intermetallic Sc4PtAu3 in Pmm2, #25
functional: DFT-r2SCAN
Fermi-level DOS including spin-orbit effects: 0.69 per eV per atom

cesium neodymium sulfide (CsNdS2) in R-3m, #166
functional: r2SCAN and r2SCAN+rVV10
highest infrared-active longitudinal optical mode frequency: 282 cm-1

gadolinium bismuth gold oxide (GdBi2AuO6) in P2/m, #10, temp. 300 K
functional: DFT-r2SCAN
upper cut-off frequency enclosing 50% of the integrated spectral thermal conductivity κ(ω): 44 cm-1
upper cut-off frequency enclosing 90% of the integrated spectral thermal conductivity κ(ω): 128 cm-1

intermetallic Fe4NiGa2 in R-3m, #166, +1.5% biaxial strain parallel to (0001)
functional: DFT-PBEsol
strain component in the direction normal to (0001): -0.778 %

fcc Au, helium interstitial migration
functional: DFT-r2SCAN
remark: The final single points moved r2SCAN's barrier by -0.08 eV, so it depends on the k-points, or on which electronic state a run finds
barrier to long-range migration in three dimensions: 0.06 eV

intermetallic La2Cu2Sn in Immm, #71
functional: HISS+SOC
cell volume per atom: 24.1 Å^3/atom

barium bismuth vanadium oxide (Ba7Bi2V6O25) in P1, #1
functional: DFT-HSE06
calculated smallest direct gap: 4.04 eV

lanthanum bismuth oxide (La6BiO12) in R-3, #148
functional: DFT-r2SCAN
nearest-neighbour Bi–O distance: 2.13 angstrom
nearest-neighbour La–O distance: 2.36 angstrom

copper indium germanide (Cu6InGe) in P-6m2, #187
functional: DFT-r2SCAN
remark: metallic, and in good metals electrons carry most of the heat
K/μ: 2.83
compressional wave velocity: 4.66 km s⁻¹
transverse speed of sound: 2.28 km s⁻¹
average sound velocity: 2.56 km s⁻¹
Debye temperature: 323 K
lower limit of lattice thermal conductivity: 0.92 W m-1 K-1

magnesium zinc phosphide (MgZn2P2), (11-20) film, about 8 Å thick, orientation given in the ordered crystal's axes, with beryllium in place of the outermost zinc
functional: DFT-HSE06
calculated electronic band gap: 1.92 eV

Se0.5As0.3Ge0.2 glass
functional: r2SCAN with HSE06's shift
remark: a learned potential made the glass
index of refraction (n) for 1550 nm light: 2.877

Ca3Co(CN)3 in P63/m
functional: DFT-r2SCAN
remark: without LO-TO splitting
highest Γ-point phonon frequency: 1798 cm-1

K2Ce(NO3)6 in P21/c
functional: DFT-r2SCAN
incompressibility: 21 GPa

calcium magnesium germanide (CaMgGe) in Pnma, #62, (001) slab, film 16.6 angstroms in thickness
functional: DFT-HSE06
surface energy: 0.88 J m-2

Ga3BAsBi3 in Cm
functional: DFT-PBEsol
ΔHf: 0.19 eV atom⁻¹

C9H11N3O2S in P-1, #2
functional: r2SCAN+rVV10
splitting of the top two valence bands: 0.08 eV

cubic ZrO2(110)/Cr2O3(01-12) junction
functional: r2SCAN+rVV10
work of separation W_sep: 2.17 J m-2
shortest nearest-neighbour distance across the interface: 1.92 angstrom
potential step due to the interface dipole: -0.98 eV

yttrium niobium boride (YNbB4) in Immm, #71
functional: DFT-r2SCAN
nearest-neighbour spacing d(B–B): 1.81 angstrom
nearest-neighbour Nb–B distance: 2.55 angstrom
nearest-neighbour Y–B distance: 2.56 angstrom

cadmium phosphide (CdP2) in I4122, #98, Ge_P defect
functional: DD-RSH-CAM
E(+/0) - E_VBM: 0.17 eV
E_CBM - E(+/0): 1.28 eV
E(0/−) - E_VBM: 0.40 eV
E_CBM - E(0/−): 1.05 eV

potassium sodium iridium hydride (K2NaIrH6) in Fm-3m, #225, Ti_Ir defect, substituted fraction x = 1/4
functional: PET-OMat-S+D3(BJ) (machine-learned potential)
substitutional energy: 1.95 eV

crystalline W3Sc on amorphous HfSiO4 with 4.5 O/nm² between them
functional: r2SCAN with HSE06 band edges
remark: a learned potential made the glass; doubtful
Schottky barrier height for holes: 4.548 eV

α-Ga2O3, sheared by +1.5% between the [0001] and [11-20] axes
functional: PET-OMAD-S (machine-learned potential)
strain energy: 0.563 meV atom⁻¹
τ_shear: 1.208 GPa

Sr3Ca3HfO8 in C2/m, +2% uniaxial strain along [001], other dimensions held
functional: DFT-r2SCAN
average electron effective mass: 0.61 m₀

P63/mmc AgAlO2(10-10) on Ibam Ba2ZnAs2(110)
functional: r2SCAN+rVV10 with HSE06 band edges
valence band offset (AgAlO2 relative to Ba2ZnAs2): -2.80 eV
conduction band offset (AgAlO2 relative to Ba2ZnAs2): -1.04 eV